Simulation summary

1. triclinic Mg2V2O7, Eu incorporated on the Mg sublattice (Eu_{Mg}), site 2i at 0.07 0.29 0.58: r2SCAN with HSE06 band edges number of unpaired electrons in the +2 charge state 5, number of unpaired electrons in the +1 charge state 6, number of unpaired electrons in the 0 charge state 7
2. molybdenite (MoS2) (space group No. 194), Ti incorporated on the Mo sublattice (Ti_{Mo}): r2SCAN+rVV10 with HSE06 band edges number of unpaired electrons in the 0 charge state 0.00, number of unpaired electrons in the -1 charge state 1, number of unpaired electrons in the -2 charge state 0.00